r2SCAN meta-GGA run on MnPd10 (space group C2/m) finished: net magnetic moment = 0.70 μB/atom